Computed values

Q: What does r²SCAN give for tetragonal Ti4Nb3 (space group I4/mmm, no. 139)?
A: The rigidity modulus is 28.4 GPa, the Young modulus is 79.1 GPa, the Poisson coefficient is 0.40, the crystal density is 6.31 g/cm³ and the elastic anisotropy index Aᵁ is 0.68.

Task: estimate the r²SCAN result for orthorhombic YbPdSn2 (space group Cmcm, no. 63).
Answer: rigidity modulus 27.5 GPa, Young modulus 73.5 GPa, Poisson coefficient 0.34, crystal density 9.46 g/cm³, bulk modulus −V(∂P/∂V) 73.2 GPa and elastic anisotropy index Aᵁ 1.4

Q: What does r²SCAN give for orthorhombic La4ScAg3 (space group Pmmm, no. 47)?
A: The rigidity modulus is 17.0 GPa, the Young modulus is 45.5 GPa, the Poisson coefficient is 0.34, the crystal density is 6.74 g/cm³, the bulk modulus −V(∂P/∂V) is 47.9 GPa and the elastic anisotropy index Aᵁ is 1.1.

Task: estimate the r²SCAN result for La2RhPt7P (space group Amm2).
Answer: rigidity modulus 64.7 GPa, Young modulus 173 GPa, Poisson coefficient 0.34, crystal density 14.6 g/cm³, bulk modulus −V(∂P/∂V) 176 GPa and elastic anisotropy index Aᵁ 0.16

Q: What does r2SCAN+rVV10 give for orthorhombic SrLa4P5 (space group Immm, no. 71)?
A: The rigidity modulus is 33.8 GPa, the Young modulus is 87.4 GPa, the Poisson coefficient is 0.29, the crystal density is 4.74 g/cm³, the bulk modulus −V(∂P/∂V) is 69.8 GPa and the elastic anisotropy index Aᵁ is 0.87.

Task: estimate the r²SCAN result for tetragonal Ru2GaB2 (space group I4/mmm, no. 139).
Answer: rigidity modulus 136 GPa, Young modulus 346 GPa, Poisson coefficient 0.27, crystal density 9.04 g/cm³, bulk modulus −V(∂P/∂V) 255 GPa and elastic anisotropy index Aᵁ 0.13

Q: What does r2SCAN+U give for hexagonal TiW3O8 (space group P63mc, no. 186)?
A: The rigidity modulus is 93 GPa and the Young modulus is 236 GPa.

Q: What does r²SCAN give for rhombohedral Fe3Ge2 (space group R-3m, no. 166)?
A: The rigidity modulus is 66 GPa and the Young modulus is 169 GPa.

Q: What does r²SCAN give for monoclinic rubidium thiobarbiturate (space group C2/m, no. 12)?
A: The rigidity modulus is 6.9 GPa, the Young modulus is 18.4 GPa, the Poisson coefficient is 0.33, the crystal density is 2.25 g/cm³, the bulk modulus −V(∂P/∂V) is 14.0 GPa and the elastic anisotropy index Aᵁ is 18.

Q: What does r²SCAN give for orthorhombic La2PdCu3 (space group Fmmm, no. 69)?
A: The rigidity modulus is 14.9 GPa, the Young modulus is 42.0 GPa, the Poisson coefficient is 0.41, the crystal density is 7.54 g/cm³, the bulk modulus −V(∂P/∂V) is 74.1 GPa and the elastic anisotropy index Aᵁ is 1.0.

Task: estimate the r²SCAN result for cubic tricopper germanide (space group Pm-3m, no. 221).
Answer: rigidity modulus 50.7 GPa, Young modulus 136 GPa, Poisson coefficient 0.34, crystal density 8.82 g/cm³, bulk modulus −V(∂P/∂V) 144 GPa and elastic anisotropy index Aᵁ 0.27

Task: estimate the r²SCAN result for monoclinic LuCuW2O8 (space group P2/c, no. 13).
Answer: rigidity modulus 46.0 GPa, Young modulus 122 GPa, Poisson coefficient 0.33, crystal density 8.51 g/cm³, bulk modulus −V(∂P/∂V) 114 GPa and elastic anisotropy index Aᵁ 0.98

Q: What does r²SCAN give for orthorhombic Mg3W2O10 (space group Pbcn, no. 60)?
A: The rigidity modulus is 56 GPa and the Young modulus is 148 GPa.

Task: estimate the r²SCAN result for orthorhombic Sc6Ru5Zn (space group Immm, no. 71).
Answer: rigidity modulus 59 GPa and Young modulus 155 GPa

Task: estimate the r²SCAN result for cubic Ti3Cu3O (space group Fd-3m, no. 227).
Answer: rigidity modulus 82 GPa and Young modulus 212 GPa

Task: estimate the r²SCAN result for tetragonal SmCo2Ge2 (space group I4/mmm, no. 139).
Answer: rigidity modulus 73.4 GPa, Young modulus 182 GPa, Poisson coefficient 0.24, crystal density 8.44 g/cm³, bulk modulus −V(∂P/∂V) 118 GPa and elastic anisotropy index Aᵁ 0.17

Task: estimate the r²SCAN result for CaPtAuAl2 (space group P4/nmm).
Answer: rigidity modulus 21.6 GPa, Young modulus 60.6 GPa, Poisson coefficient 0.40, crystal density 8.29 g/cm³, bulk modulus −V(∂P/∂V) 99.7 GPa and elastic anisotropy index Aᵁ 0.76

Task: estimate the r²SCAN result for Sr3NiZn3 (space group C2/m).
Answer: rigidity modulus 12.1 GPa, Young modulus 32.1 GPa, Poisson coefficient 0.33, crystal density 4.59 g/cm³, bulk modulus −V(∂P/∂V) 29.7 GPa and elastic anisotropy index Aᵁ 0.77

Task: estimate the r²SCAN result for cubic Nb2MoRu (space group Fm-3m, no. 225).
Answer: rigidity modulus 108 GPa, Young modulus 282 GPa, Poisson coefficient 0.30, crystal density 9.82 g/cm³, bulk modulus −V(∂P/∂V) 241 GPa and elastic anisotropy index Aᵁ 0.55

Task: estimate the r²SCAN result for cubic CrRuRhGa (space group F-43m, no. 216).
Answer: rigidity modulus 133 GPa, Young modulus 333 GPa, Poisson coefficient 0.26, crystal density 10.1 g/cm³, bulk modulus −V(∂P/∂V) 229 GPa and elastic anisotropy index Aᵁ 0.15

Task: estimate the r²SCAN result for tetragonal Ti2FeGa (space group P4/mmm, no. 123).
Answer: rigidity modulus 66.5 GPa, Young modulus 171 GPa, Poisson coefficient 0.28, crystal density 6.28 g/cm³, bulk modulus −V(∂P/∂V) 131 GPa and elastic anisotropy index Aᵁ 0.32

Task: estimate the r²SCAN result for orthorhombic HfTa3Nb (space group Cmcm, no. 63).
Answer: rigidity modulus 46.5 GPa, Young modulus 128 GPa, Poisson coefficient 0.38, crystal density 14.4 g/cm³, bulk modulus −V(∂P/∂V) 171 GPa and elastic anisotropy index Aᵁ 0.13

Q: What does r²SCAN give for tetragonal AgCu2MnSe4 (space group I-42m, no. 121)?
A: The rigidity modulus is 10.9 GPa, the Young modulus is 31.0 GPa, the Poisson coefficient is 0.42, the crystal density is 5.64 g/cm³, the bulk modulus −V(∂P/∂V) is 61.1 GPa and the elastic anisotropy index Aᵁ is 0.86.

Q: What does r²SCAN give for trigonal ScPd2AuZn2 (space group P-3m1, no. 164)?
A: The rigidity modulus is 27.6 GPa, the Young modulus is 77.4 GPa, the Poisson coefficient is 0.40, the crystal density is 10.3 g/cm³, the bulk modulus −V(∂P/∂V) is 134 GPa and the elastic anisotropy index Aᵁ is 6.0.

Task: estimate the r2SCAN+rVV10 result for cubic MgAgBi (space group F-43m, no. 216).
Answer: rigidity modulus 18.7 GPa, Young modulus 50.9 GPa, Poisson coefficient 0.36, crystal density 7.73 g/cm³, bulk modulus −V(∂P/∂V) 60.7 GPa and elastic anisotropy index Aᵁ 1.3

Q: What does r2SCAN+rVV10 give for Hf3Se2 (space group I4/mmm)?
A: The rigidity modulus is 51.4 GPa, the Young modulus is 124 GPa, the Poisson coefficient is 0.20, the crystal density is 10.9 g/cm³, the bulk modulus −V(∂P/∂V) is 51.9 GPa and the elastic anisotropy index Aᵁ is 2.7.

Task: estimate the r2SCAN+rVV10 result for monoclinic C15H23NO (space group C2, no. 5).
Answer: rigidity modulus 5.5 GPa, Young modulus 14.0 GPa, Poisson coefficient 0.27, crystal density 1.16 g/cm³, bulk modulus −V(∂P/∂V) 10.2 GPa and elastic anisotropy index Aᵁ 0.25

Q: What does r²SCAN give for B2 GdAu?
A: The rigidity modulus is 31.5 GPa, the Young modulus is 84.6 GPa, the Poisson coefficient is 0.34, the crystal density is 12.4 g/cm³, the bulk modulus −V(∂P/∂V) is 89.3 GPa and the elastic anisotropy index Aᵁ is 0.02.

Task: estimate the r2SCAN+rVV10 result for triclinic C16H12Mn3N2O16 (space group P-1, no. 2).
Answer: rigidity modulus 17.3 GPa, Young modulus 44.7 GPa, Poisson coefficient 0.29, crystal density 2.30 g/cm³, bulk modulus −V(∂P/∂V) 31.7 GPa and elastic anisotropy index Aᵁ 4.4

Task: estimate the r²SCAN result for BaMnNb4O8 (space group P4/m).
Answer: rigidity modulus 90 GPa and Young modulus 233 GPa

Task: estimate the r²SCAN result for orthorhombic Sr2Ir3Al9 (space group Cmcm, no. 63).
Answer: rigidity modulus 72.9 GPa, Young modulus 180 GPa, Poisson coefficient 0.23, crystal density 6.67 g/cm³, bulk modulus −V(∂P/∂V) 110 GPa and elastic anisotropy index Aᵁ 0.09

Task: estimate the r2SCAN+rVV10 result for tetragonal CdSi7P2 (space group I-4m2, no. 119).
Answer: rigidity modulus 53 GPa and Young modulus 134 GPa